TaSnS2Se2 (#156)
functional: optB88-vdW
unit cell volume (6 atoms): 139.7 Å³

Mg2Rh2B (#71)
functional: DFT-r2SCAN
unit cell volume: 142.8 Å³
number of formula units Z: 2

BeTaBO5 (P21/c)
functional: DFT-HSE06
unit cell volume: 272.0 Å³
number of formula units Z: 4

LaAuSb2 (P4/nmm)
functional: r²SCAN0
unit cell volume: 209.4 Å³
number of formula units Z: 2

Ti2GeO6 (C2/m)
functional: DFT-r2SCAN
unit cell volume (Z = 2): 189.7 Å³

VCrB2 (#38)
functional: DFT-r2SCAN
unit cell volume (8 atoms): 68.64 Å³

C2H10N2S4W (P212121)
functional: r²SCAN+rVV10
unit cell volume: 931.8 Å³
number of atoms in the cell: 76
volume per atom: 12.26 Å³

NiAu4Ag (#123)
functional: DFT-r2SCAN
unit cell volume (6 atoms): 97.67 Å³

β-gold monoselenide
functional: rVV10
unit cell volume: 194.6 Å³
number of atoms in the cell: 8

Sc3Pb2 (#166)
functional: HISS
unit cell volume (hexagonal axes): 817.1 Å³
number of formula units Z: 6

Rb2TcBr2I4 (#12)
functional: MACE-MPA-0 (machine-learned potential)
unit cell volume: 742.7 Å³
number of atoms in the cell: 18

Pt2Bi3Sb (P21)
functional: DFT-r2SCAN
unit cell volume: 301.3 Å³
number of atoms in the cell: 12

WCoPtNi (#47)
functional: PET-OMat-S (machine-learned potential)
unit cell volume: 52.44 Å³
number of formula units Z: 1

perovskite caesium cadmium fluoride
functional: MS2
unit cell volume: 90.47 Å³
number of atoms in the cell: 5

LiB2N2H11 (#14)
functional: r²SCAN+rVV10
unit cell volume: 480.6 Å³
number of atoms in the cell: 64
volume per atom: 7.510 Å³

LaCuF6 (#166)
functional: BLYP
remark: doubtful
unit cell volume (hexagonal axes, Z = 3): 308.1 Å³

rock salt indium monophosphide (#225)
functional: MACE-MPA-0 (machine-learned potential)
unit cell volume (8 atoms): 168.8 Å³

AuGa2 (#225)
functional: DFT-r2SCAN
unit cell volume (12 atoms): 227.2 Å³

La2GaSi2 (Immm)
functional: DFT-r2SCAN
unit cell volume (10 atoms): 237.7 Å³

SiO2 (silicon(IV) oxide) (#15)
functional: DFT-PBEsol
unit cell volume (Z = 8): 361.3 Å³

Co4P4SeS3 (R3)
functional: PET-OMat-S (machine-learned potential)
unit cell volume (hexagonal axes, 36 atoms): 487.9 Å³

Nb (columbium)
functional: DFT-PBEsol
unit cell volume: 35.10 Å³
number of atoms in the cell: 2

Sr3Sn4Se7 (P21/c)
functional: r²SCAN+rVV10
unit cell volume: 1622 Å³
number of formula units Z: 4
volume per atom: 28.97 Å³

Li5InTe3 (#62)
functional: r²SCAN+rVV10
unit cell volume (Z = 4): 841.7 Å³